## MgLuNO (P4/mmm, no. 123)
LAK results
unit cell volume: 48.68 Å³
number of atoms in the cell: 4
volume per atom: 12.17 Å³

## NbZnAl2 (P4/mmm, no. 123)
r2SCAN results
unit cell volume: 61.24 Å³
number of atoms in the cell: 4

## TlNpH2F8 (P-1, no. 2)
r2SCAN+rVV10 results
unit cell volume: 175.7 Å³
number of formula units Z: 1
volume per atom: 14.64 Å³

## Cs4MgP2 (R-3m, no. 166)
WC results
unit cell volume (hexagonal axes): 893.8 Å³
number of atoms in the cell: 21

## Ti7F27 (R-3, no. 148)
r2SCAN+U results
unit cell volume (hexagonal axes, 204 atoms): 2689 Å³

## Sr2AgBiO6 (P2_1/c, no. 14)
r2SCAN results
unit cell volume (20 atoms): 299.4 Å³

## VAg3 (I4/mmm)
SevenNet-l3i5 (machine-learned potential) results
remark: not the ground state
unit cell volume (Z = 2): 139.9 Å³

## MoW3 (P4/mmm, no. 123)
SOGGA results
unit cell volume: 62.14 Å³
number of formula units Z: 1

## La(OH)Br2 (P2_1/m, no. 11)
r2SCAN+rVV10 results
unit cell volume: 206.4 Å³
number of formula units Z: 2

## GeVO3 (R-3)
r2SCAN+U results
unit cell volume (hexagonal axes): 303.9 Å³
number of formula units Z: 6

## Na2LiMn(CO3)(PO4) (P2_1/m, no. 11)
r2SCAN+U results
unit cell volume (26 atoms): 306.0 Å³
volume per atom: 11.77 Å³

## MnP-type NiSi (Pnma, no. 62)
BEEF-vdW results
unit cell volume (Z = 4): 98.40 Å³
volume per atom: 12.30 Å³

## CuRhZrS4 (P4_122, no. 91)
r2SCAN results
unit cell volume (28 atoms): 518.3 Å³

## ordered W0.25Mo0.75Te2 (R3m, no. 160)
r2SCAN+rVV10 results
unit cell volume (hexagonal axes): 930.6 Å³
number of atoms in the cell: 36

## C9H16ClCuNO8 (P-1)
r2SCAN+rVV10 results
unit cell volume: 681.1 Å³
number of atoms in the cell: 72
volume per atom: 9.460 Å³

## BeZn3S4 (P-4m2, no. 115)
WC results
unit cell volume (8 atoms): 143.3 Å³

## Sc4WMn5 (P4/mmm, no. 123)
r2SCAN results
remark: doubtful
unit cell volume (Z = 1): 181.7 Å³

## InGaNAs (P3m1, no. 156)
PBE results
unit cell volume: 78.72 Å³
number of formula units Z: 1

## YHfZr3AlN2 (P3m1, no. 156)
MACE-MPA-0 (machine-learned potential) results
unit cell volume (8 atoms): 143.8 Å³

## Cu3Au-type AuAg3
PET-OMAD-S (machine-learned potential) results
unit cell volume (4 atoms): 66.59 Å³

## CdHgBe2S4 (P3m1, no. 156)
PET-OMat-S (machine-learned potential) results
unit cell volume: 159.9 Å³
number of formula units Z: 1

## La5Ge3 (P6_3/mcm, no. 193)
PBE0 results
unit cell volume (Z = 2): 492.0 Å³

## NiCuAl3 (R3m, no. 160)
SevenNet-0 (machine-learned potential) results
unit cell volume (hexagonal axes, 15 atoms): 208.4 Å³

## MnPt8 (I4/mmm, no. 139)
PET-OMat-S (machine-learned potential) results
unit cell volume (18 atoms): 276.5 Å³
volume per atom: 15.36 Å³

## Er4YAl15 (R-3m, no. 166)
r2SCAN results
unit cell volume (hexagonal axes): 1129 Å³
number of atoms in the cell: 60

## MgBeZn2S4 (P3m1, no. 156)
r2SCAN results
unit cell volume: 152.4 Å³
number of formula units Z: 1

## Ca2ZnTe3 (P6_322, no. 182)
r2SCAN+SOC results
unit cell volume: 360.5 Å³
number of atoms in the cell: 12

## Y2Bi2O (C2/m, no. 12)
r2SCAN+rVV10 results
unit cell volume: 511.4 Å³
number of formula units Z: 4

## Hf3CSb (Cmcm, no. 63)
MACE-MPA-0 (machine-learned potential) results
unit cell volume (20 atoms): 359.2 Å³

## CaTiTeO6 (P312, no. 149)
SevenNet-0 (machine-learned potential) results
unit cell volume (Z = 1): 119.5 Å³

## ScFeRh2Sb2 (Pmn2_1, no. 31)
r2SCAN results
unit cell volume (12 atoms): 232.8 Å³

## AuBi2 (P-3m1, no. 164)
r2SCAN+rVV10 results
unit cell volume (Z = 1): 83.49 Å³